{"compound": "Ca2Cu4ZnGe3", "space_group": "P-4m2", "system": "neutral point defect Vac_Ge (5-fold site), periodic cell with 30 atoms", "method": "DFT (r2SCAN)", "mean radial displacement of the defect's first coordination shell (positive outward) [Å]": -0.443, "largest atomic shift in the host crystal [Å]": 2.723}
{"compound": "MgCdZn5O7", "space_group": "R3m", "system": "neutral point defect Vac_O (site 2 of 7), periodic cell with 42 atoms", "method": "hybrid DFT (HSE06)", "mean radial displacement of the defect's first coordination shell (positive outward) [Å]": -0.142, "largest atomic shift in the host crystal [Å]": 0.241}
{"compound": "MnFe5Pd2", "space_group": "Pmmm", "system": "neutral point defect Vac_Pd, periodic cell with 32 atoms", "method": "DFT (PBEsol)", "mean radial displacement of the defect's first coordination shell (positive outward) [Å]": -0.072, "largest atomic shift in the host crystal [Å]": 0.178}
{"compound": "In4GaAlP6", "space_group": "P3m1", "system": "neutral P vacancy (site 4 of 6), 48-atom cell", "method": "DFT (r2SCAN)", "mean radial displacement of the defect's first coordination shell (positive outward) [Å]": -0.063, "largest atomic shift in the host crystal [Å]": 0.506}
{"compound": "Ca8As5S", "space_group": "I-4", "system": "neutral As vacancy (site 1 of 2), 28-atom cell", "method": "DFT (r2SCAN)", "mean radial displacement of the defect's first coordination shell (positive outward) [Å]": 0.113, "largest atomic shift in the host crystal [Å]": 0.172}
{"compound": "AgCuSnTe3", "space_group": "P21/m", "system": "neutral point defect Te_Ag, periodic cell with 24 atoms", "method": "DFT (r2SCAN)", "mean radial displacement of the defect's first coordination shell (positive outward) [Å]": 0.126}
{"compound": "Ba5Bi3O", "space_group": "Fmmm", "system": "neutral point defect Vac_O, periodic cell with 36 atoms", "method": "DFT (r2SCAN)", "mean radial displacement of the defect's first coordination shell (positive outward) [Å]": 0.270, "largest atomic shift in the host crystal [Å]": 0.357}
{"compound": "CaAu2In", "space_group": "Fm-3m", "system": "neutral Au-on-In antisite, 32-atom cell", "method": "DFT (r2SCAN)", "mean radial displacement of the defect's first coordination shell (positive outward) [Å]": 0.063, "largest atomic shift in the host crystal [Å]": 0.085}
{"compound": "IrCuAl2", "space_group": "Cmme", "system": "neutral point defect Vac_Ir, periodic cell with 32 atoms", "method": "DFT (r2SCAN)", "mean radial displacement of the defect's first coordination shell (positive outward) [Å]": -0.013, "largest atomic shift in the host crystal [Å]": 0.067}
{"compound": "InGa6P3Sb4", "space_group": "Cm", "system": "neutral point defect Sb_Ga (site 1 of 6), periodic cell with 42 atoms", "method": "DFT (r2SCAN)", "mean radial displacement of the defect's first coordination shell (positive outward) [Å]": 0.234, "largest atomic shift in the host crystal [Å]": 0.324}
{"compound": "LiTiNO", "space_group": "Pmmn", "system": "neutral point defect Vac_O, periodic cell with 32 atoms", "method": "DFT (r2SCAN)", "mean radial displacement of the defect's first coordination shell (positive outward) [Å]": 0.140, "largest atomic shift in the host crystal [Å]": 0.166}
{"compound": "CaMgLaAg", "space_group": "P4mm", "system": "neutral point defect Vac_La, periodic cell with 32 atoms", "method": "DFT (PBEsol)", "mean radial displacement of the defect's first coordination shell (positive outward) [Å]": -0.115, "largest atomic shift in the host crystal [Å]": 1.648}
{"compound": "PtPdIn", "space_group": "C2/m", "system": "neutral point defect Vac_Pt (next to 4 In, 6 Pd and 2 Pt), periodic cell with 36 atoms", "method": "DFT (r2SCAN)", "mean radial displacement of the defect's first coordination shell (positive outward) [Å]": -0.035, "largest atomic shift in the host crystal [Å]": 0.065}
{"compound": "Rh8Pd", "space_group": "I4/mmm", "system": "neutral point defect Vac_Rh (next to 1 Pd and 11 Rh), periodic cell with 27 atoms", "method": "DFT (r2SCAN)", "mean radial displacement of the defect's first coordination shell (positive outward) [Å]": -0.049, "largest atomic shift in the host crystal [Å]": 0.069}
{"compound": "FeCo14Ge", "space_group": "P4/mmm", "system": "neutral point defect Ge_Co (site 3 of 5), periodic cell with 32 atoms", "method": "DFT (r2SCAN)", "mean radial displacement of the defect's first coordination shell (positive outward) [Å]": 0.037, "largest atomic shift in the host crystal [Å]": 0.042}
{"compound": "HfGe2", "space_group": "Cmcm", "system": "neutral point defect Vac_Ge (8-fold site), periodic cell with 30 atoms", "method": "DFT (PBEsol)", "mean radial displacement of the defect's first coordination shell (positive outward) [Å]": -0.065, "largest atomic shift in the host crystal [Å]": 0.194}
{"compound": "LaYTl2S4", "space_group": "P2/m", "system": "neutral point defect La_Tl (site 1 of 2), periodic cell with 32 atoms", "method": "DFT (r2SCAN)", "mean radial displacement of the defect's first coordination shell (positive outward) [Å]": -0.141, "largest atomic shift in the host crystal [Å]": 0.172}
{"compound": "Ba2ZnGa4Si3", "space_group": "P-4m2", "system": "neutral point defect Vac_Si (5-fold site), periodic cell with 30 atoms", "method": "DFT (r2SCAN)", "mean radial displacement of the defect's first coordination shell (positive outward) [Å]": -0.043, "largest atomic shift in the host crystal [Å]": 0.086}
{"compound": "CrAuSe4", "space_group": "P2/m", "system": "neutral point defect Vac_Au, periodic cell with 24 atoms", "method": "DFT (r2SCAN)", "mean radial displacement of the defect's first coordination shell (positive outward) [Å]": -0.480, "largest atomic shift in the host crystal [Å]": 0.499}
{"compound": "Mn3Co4Ni5", "space_group": "Amm2", "system": "neutral point defect Mn_Co (next to 2 Co, 4 Mn and 6 Ni), periodic cell with 24 atoms", "method": "DFT (PBEsol)", "remark": "doubtful", "mean radial displacement of the defect's first coordination shell (positive outward) [Å]": 0.005, "largest atomic shift in the host crystal [Å]": 0.015}
{"compound": "Y4Rh3Pt", "space_group": "P4/mmm", "system": "neutral Rh vacancy (site 2 of 3), 32-atom cell", "method": "DFT (r2SCAN)", "mean radial displacement of the defect's first coordination shell (positive outward) [Å]": 0.000, "largest atomic shift in the host crystal [Å]": 0.006}
{"compound": "W3MoSi2C6", "space_group": "P3m1", "system": "neutral point defect Vac_W (site 2 of 3), periodic cell with 48 atoms", "method": "DFT (r2SCAN)", "mean radial displacement of the defect's first coordination shell (positive outward) [Å]": 0.092, "largest atomic shift in the host crystal [Å]": 0.186}
{"compound": "Hf5TiN5", "space_group": "C2/m", "system": "neutral point defect Vac_N (site 2 of 3), periodic cell with 33 atoms", "method": "DFT (r2SCAN)", "mean radial displacement of the defect's first coordination shell (positive outward) [Å]": 0.043, "largest atomic shift in the host crystal [Å]": 0.122}
{"compound": "AsSeCl", "space_group": "C2/m", "system": "neutral point defect Vac_Se, periodic cell with 36 atoms", "method": "rVV10", "mean radial displacement of the defect's first coordination shell (positive outward) [Å]": -0.177, "largest atomic shift in the host crystal [Å]": 0.468}
{"compound": "Ti2AgAl3", "space_group": "P3m1", "system": "neutral Ti-on-Ag antisite, 24-atom cell", "method": "DFT (r2SCAN)", "mean radial displacement of the defect's first coordination shell (positive outward) [Å]": -0.007, "largest atomic shift in the host crystal [Å]": 0.081}
{"compound": "ordered Mg0.5Zn0.5O", "space_group": "P-421m", "system": "neutral point defect Vac_Zn (site 1 of 2), periodic cell with 32 atoms", "method": "DFT (r2SCAN)", "mean radial displacement of the defect's first coordination shell (positive outward) [Å]": 0.334, "largest atomic shift in the host crystal [Å]": 0.366}
{"compound": "Ba8Mg", "space_group": "I4/mmm", "system": "neutral point defect Vac_Ba (next to 12 Ba and 2 Mg), periodic cell with 27 atoms", "method": "DFT (r2SCAN)", "mean radial displacement of the defect's first coordination shell (positive outward) [Å]": -0.010, "largest atomic shift in the host crystal [Å]": 0.305}
{"compound": "Hg3Zn5S6Se2", "space_group": "P3m1", "system": "neutral Hg vacancy (site 1 of 3), 48-atom cell", "method": "DFT (r2SCAN)", "mean radial displacement of the defect's first coordination shell (positive outward) [Å]": -0.243, "largest atomic shift in the host crystal [Å]": 0.268}